DFT results

In$_{2}$Ga$_{5}$P$_{3}$As$_{4}$ (R3m) by LDA (remark: doubtful: the gap is so narrow that the bands may be inverted) -> harmonic mean of the directional hole effective masses 0.063 m_0
Hf$_{2}$ZrNi$_{4}$As$_{4}$ (I-42m) by r2SCAN (remark: doubtful) -> harmonic mean of the directional hole effective masses 0.960 m_0
Te$_{2}$As$_{2}$S (R-3m) by LDA (remark: doubtful) -> harmonic mean of the directional hole effective masses 0.232 m_0
Na$_{2}$BiInSe$_{4}$ (P2/m) by r2SCAN -> harmonic mean of the directional hole effective masses 0.731 m_0
ScGa$_{2}$AlN$_{4}$ (P-4m2) by r2SCAN -> harmonic mean of the directional hole effective masses 0.896 m_0
CO$_{2}$ (P4$_{2}$/mnm), under 1.5 GPa by rVV10 (remark: doubtful: two programs disagree under rVV10) -> harmonic mean of the directional hole effective masses 2.501 m_0
Cs$_{4}$Mg$_{2}$Cd$_{2}$Sb$_{3}$As (Fmm2) by mBJ -> harmonic mean of the directional hole effective masses 0.538 m_0
ZrSnTe4 (Cmc21), sheet, 1 layer by rev-vdW-DF2 -> harmonic mean of the directional hole effective masses 0.631 m_0
Ga$_{6}$PAs$_{5}$ (C2) by PBEsol+D3(BJ) -> harmonic mean of the directional hole effective masses 0.091 m_0
InGaTe$_{2}$ (P3m1) by r2SCAN -> harmonic mean of the directional hole effective masses 0.216 m_0
SnTiF$_{6}$ (Fm-3m) by MGGAC -> harmonic mean of the directional hole effective masses 0.695 m_0, median of the energy distribution of optical transitions 6.469 eV
K$_{2}$ScInO$_{4}$ (P-6m2), biaxially strained by -1% in the (0001) plane by r2SCAN -> harmonic mean of the directional hole effective masses 1.284 m_0, strain energy 2.653 meV atom⁻¹, mean biaxial stress (tension positive) -2.753 GPa
2H-ScCuO2 (P63/mmc), -0.75% uniaxial strain along [0001] by PBEsol (remark: doubtful) -> harmonic mean of the directional hole effective masses 2.049 m_0
LiClF$_{2}$ (P6$_{3}$/mmc) by GAM -> harmonic mean of the directional hole effective masses 1.679 m_0
Ga$_{3}$Al$_{2}$P$_{4}$As (R3m) by PBEsol -> harmonic mean of the directional hole effective masses 0.269 m_0, VRH shear modulus G 48.05 GPa, Young's modulus E in the Hill approximation 120.7 GPa, C$_{11}$ 155.0 GPa, C$_{12}$ 50.23 GPa
Mg$_{2}$HgZn$_{5}$S$_{8}$ (P3m1) by r2SCAN+rVV10 -> harmonic mean of the directional hole effective masses 0.589 m_0
BaPbHf$_{2}$O$_{6}$ (Pmm2) by r2SCAN (remark: doubtful) -> harmonic mean of the directional hole effective masses 1.605 m_0
Cs$_{3}$Na$_{3}$P$_{2}$ (R-3m) by v2-sregTM (remark: doubtful) -> harmonic mean of the directional hole effective masses 1.894 m_0
C$_{10}$H$_{10}$Br$_{2}$N$_{2}$Pd (C2/m) by LDA (remark: doubtful) -> harmonic mean of the directional hole effective masses 4.180 m_0
SnSe (P2$_{1}$/m), -3% [100] uniaxial strain by SOGGA (remark: doubtful: the gap is so narrow that the bands may be inverted) -> harmonic mean of the directional hole effective masses 0.069 m_0; vs measured: unstrained SnSe (orthorhombic, distorted NaCl, Pnma): hole mass 0.15 m_e
In$_{2}$Ga$_{2}$S$_{3}$Se (R3m) by rVV10 -> harmonic mean of the directional hole effective masses 0.257 m_0, VRH shear modulus G 16.27 GPa, Young's modulus E in the Hill approximation 41.73 GPa, C$_{11}$ 76.79 GPa, C$_{12}$ 25.45 GPa
InF (Fm-3m) by SCAN -> harmonic mean of the directional hole effective masses 0.272 m_0
Rb$_{4}$Te$_{3}$Se (Pm) by r2SCAN -> harmonic mean of the directional hole effective masses 0.679 m_0
Cs2KAg3O6 (C2/m) by BLYP+D3 (remark: doubtful) -> harmonic mean of the directional hole effective masses 2.070 m_0
LaCrO3 (R-3c), -3% biaxial strain in the (10-10) plane by PBEsol (remark: doubtful) -> harmonic mean of the directional hole effective masses 5.409 m_0
MgHg$_{3}$S$_{4}$ (I-42m) by WC -> harmonic mean of the directional hole effective masses 0.164 m_0
MgSn5O6 (P4mm) by r2SCAN -> harmonic mean of the directional hole effective masses 1.325 m_0
Mg2Cd2ZnSe5 (I-4m2) by r2SCAN -> harmonic mean of the directional hole effective masses 0.420 m_0
gamma-Ge$_{3}$N$_{4}$ (Fd-3m) by AK13 (remark: doubtful) -> harmonic mean of the directional hole effective masses 1.017 m_0
AgCN (R3m), +1% biaxial strain in the (11-20) plane by mTASK -> harmonic mean of the directional hole effective masses 1.889 m_0
Ag$_{4}$Cd$_{2}$SiGeS$_{8}$ (Pm), (001)-plane biaxial strain: +2%, cell clamped out of plane by PBEsol -> harmonic mean of the directional hole effective masses 0.550 m_0, strain energy 7.241 meV atom⁻¹, mean biaxial stress (tension positive) 2.648 GPa
RbLaSe2 (R-3m) by PBEsol -> harmonic mean of the directional hole effective masses 0.601 m_0